First-principles data

Within r²SCAN, Ru2PdPt9 (space group P4/mmm) is found to have a states at the Fermi level of 1.22 per eV per atom.
Within r²SCAN, Ni<sub>8</sub>GaB<sub>2</sub> (nickel gallium boride) (space group C2/m, No. 12) is found to have a states at the Fermi level of 0.59 per eV per atom.
Within r²SCAN+rVV10, Pt2Bi3Te (space group P21) is found to have a states at the Fermi level of 0.43 per eV per atom.
CaYPd4Ge2 (space group P-6m2) was studied in r²SCAN, where its states at the Fermi level equals 0.49 per eV per atom.
Within r²SCAN+rVV10, CuPdTe<sub>3</sub> (copper palladium telluride) (space group P2<sub>1</sub>/m, No. 11) is found to have a states at the Fermi level of 0.40 per eV per atom.
intermetallic Sc<sub>4</sub>PdGaAl<sub>2</sub> (space group R-3m, No. 166) was studied in r²SCAN, where its states at the Fermi level equals 0.53 per eV per atom.
Within r²SCAN, intermetallic Sr<sub>2</sub>Rh<sub>3</sub>Sn (space group R-3m, No. 166) is found to have a states at the Fermi level of 0.55 per eV per atom.
Ti3Zn4 (space group P63/m) was studied in r²SCAN, where its states at the Fermi level equals 0.54 per eV per atom.
Ba<sub>2</sub>Pt<sub>6</sub>BP (space group R-3m, No. 166) was studied in r²SCAN, where its states at the Fermi level equals 0.37 per eV per atom.
Within r²SCAN, Ta5Cr4Fe (space group P4/mmm) is found to have a states at the Fermi level of 0.64 per eV per atom.
Within r²SCAN, La5Pt2Bi (space group I4/mcm) is found to have a states at the Fermi level of 0.86 per eV per atom.
Within r²SCAN+U, K<sub>2</sub>Co<sub>3</sub>AcF<sub>12</sub> (potassium cobalt actinium fluoride) (space group R-3, No. 148) is found to have a states at the Fermi level of 0.30 per eV per atom.
CeReH<sub>9</sub> (cerium rhenium hydride) (space group P6<sub>3</sub>/mmc, No. 194) was studied in r²SCAN, where its states at the Fermi level equals 0.20 per eV per atom.
BaMnAsO<sub>6</sub> (space group P312, No. 149) was studied in r²SCAN+U, where its states at the Fermi level equals 0.14 per eV per atom.
intermetallic LaSc<sub>2</sub>Fe (space group P4/mmm, No. 123) was studied in r²SCAN, where its states at the Fermi level equals 1.29 per eV per atom.
Within r²SCAN, BaRhGa6 (space group P4/mmm) is found to have a states at the Fermi level of 0.37 per eV per atom.
LiMoFeAl (space group F-43m) was studied in r²SCAN, where its states at the Fermi level equals 0.045 per eV per atom.
MgV<sub>8</sub>O<sub>20</sub> (magnesium vanadium oxide) (space group Pm, No. 6) was studied in r²SCAN+U+rVV10, where its states at the Fermi level equals 0.089 per eV per atom.
Zr<sub>3</sub>NiAl<sub>2</sub>C (zirconium nickel aluminum carbide) (space group Fd-3m, No. 227) was studied in r²SCAN, where its states at the Fermi level equals 0.46 per eV per atom.
Within r²SCAN, intermetallic Ta<sub>3</sub>V<sub>8</sub>Ir (space group R3m, No. 160) is found to have a states at the Fermi level of 0.70 per eV per atom.
Nb<sub>5</sub>Se<sub>8</sub> (niobium selenide) (space group C2/m, No. 12) was studied in r²SCAN+rVV10, where its states at the Fermi level equals 0.28 per eV per atom.
intermetallic CaMg<sub>7</sub>Zn<sub>5</sub> (space group Imm2, No. 44) was studied in r²SCAN, where its states at the Fermi level equals 0.30 per eV per atom.
Within r²SCAN+rVV10, Y<sub>8</sub>Ge<sub>3</sub>Te<sub>5</sub> (space group R-3m, No. 166) is found to have a states at the Fermi level of 0.26 per eV per atom.
Y<sub>6</sub>BiP<sub>2</sub>Te<sub>3</sub> (space group C2/m, No. 12) was studied in r²SCAN+rVV10, where its states at the Fermi level equals 0.28 per eV per atom.